With r2SCAN+rVV10, we obtain for hafnium oxide (010) (Pbca) with a Ba$_2$ZrO$_4$(110) (I4/mmm) overlayer a work of separation of 2.09 J m-2, a shortest distance across the interface of 2.00 Å and an interface dipole of -1.59 eV.